Computed values

Calculations on a Si vacancy (V_{Si}) in Be2GeSiN4 in I-4 with r²SCAN, against HSE06's band edges yield a donor ionization energy ΔE_D from the conduction band edge of 2.52 eV, an acceptor transition level relative to the valence band maximum of 2.40 eV and an energy separation between the deepest defect level and the nearest band edge of 2.32 eV. With r²SCAN, against HSE06's band edges, we obtain for In on Pb's site in Pb2MgO5 in Cmcm a donor ionization energy ΔE_D from the conduction band edge of 0.68 eV, an energy separation between the deepest defect level and the nearest band edge of 0.68 eV and a dopant acceptor ionization energy E_A − E_V of 0.97 eV. Calculations on an Ag substitutional on Zn (Ag_{Zn}) in zinc silicate in R-3 with r²SCAN, against HSE06's band edges yield a donor ionization energy ΔE_D from the conduction band edge of 3.83 eV, an acceptor transition level relative to the valence band maximum of 2.27 eV, an energy separation between the deepest defect level and the nearest band edge of 2.27 eV, a defect-related photoluminescence (PL) peak energy of 1.43 eV and a classical capture barrier of 0.45 eV. Calculations on interstitial Na in Al2CO in R-3m with a hydrogen-like model (on r²SCAN's band mass) (remark: a hydrogen-like estimate) yield a donor ionization energy ΔE_D from the conduction band edge of 0.02 eV and an energy separation between the deepest defect level and the nearest band edge of 0.02 eV. Calculations on a Ru substitutional on B (Ru_{B}) in magnesium heptaboride in Imma with r²SCAN, against HSE06's band edges yield a donor ionization energy ΔE_D from the conduction band edge of 0.50 eV, an acceptor transition level relative to the valence band maximum of 1.82 eV and an energy separation between the deepest defect level and the nearest band edge of 0.51 eV. Calculations on a S interstitial (S_{i}) in Sr7W4O19 in C2/m with r²SCAN, against HSE06's band edges yield a donor ionization energy ΔE_D from the conduction band edge of 1.42 eV and an energy separation between the deepest defect level and the nearest band edge of 1.42 eV. With r²SCAN, against HSE06's band edges, we obtain for a Co interstitial (Co_{i}) in Sr4HfO6 in R-3c a donor ionization energy ΔE_D from the conduction band edge of 2.36 eV, an acceptor transition level relative to the valence band maximum of 5.12 eV and an energy separation between the deepest defect level and the nearest band edge of 2.62 eV. Calculations on interstitial H in AgAlTe2 in I-42d with r²SCAN, against HSE06's band edges yield a donor ionization energy ΔE_D from the conduction band edge of 1.19 eV, an energy separation between the deepest defect level and the nearest band edge of 0.88 eV, an acceptor transition level relative to the valence band maximum of 0.88 eV and a H⁺ interstitial formation energy at the valence band edge of 1.05 eV. With r²SCAN, against HSE06's band edges, we obtain for a Ti substitutional on vanadium (Ti_{V}) in Sr7V4Te12O41 in P-1 a donor ionization energy ΔE_D from the conduction band edge of 2.35 eV, an acceptor transition level relative to the valence band maximum of 1.64 eV and an energy separation between the deepest defect level and the nearest band edge of 1.64 eV. Calculations on a Ga interstitial (Ga_{i}) in lead(II,IV) oxide in P42/mbc with a hydrogen-like model (on r²SCAN's band mass) (remark: a hydrogen-like estimate) yield a donor ionization energy ΔE_D from the conduction band edge of 0.02 eV. Calculations on interstitial Ni in orthorhombic Y2TiO5 in Pnma with r²SCAN, against HSE06's band edges yield a donor ionization energy ΔE_D from the conduction band edge of 1.81 eV and an energy separation between the deepest defect level and the nearest band edge of 2.41 eV. With r²SCAN, against HSE06's band edges, we obtain for a Cu substitutional on Ga (Cu_{Ga}) in calcium gallate in P21/c a donor ionization energy ΔE_D from the conduction band edge of 3.87 eV, an acceptor transition level relative to the valence band maximum of 2.34 eV and an energy separation between the deepest defect level and the nearest band edge of 2.34 eV.